First-principles data

Crystal & Case & Theory & Thermoelectric power at 900 K and a carrier density of 1e+18 cm⁻³ [μV/K] & Thermoelectric power at 900 K and a carrier density of 1e+19 cm⁻³ [μV/K] & Thermoelectric power at 900 K and a carrier density of 1e+20 cm⁻³ [μV/K] & Thermoelectric power at 900 K and a carrier density of 1e+21 cm⁻³ [μV/K] \\
\hline
spinel Zr$_{3}$N$_{4}$ & p-type carriers & HSE06 + SOC & 773 & 575 & 378 & 191 \\